Calculated properties

GaCrO₃ (R3̄) was studied in r2SCAN, where its maximum magnetic moment on an individual atom equals 2.39 Bohr magnetons, its magnetization equals 0.00 T and its FM stabilisation energy against the most favourable competing order equals -49 meV per magnetic atom.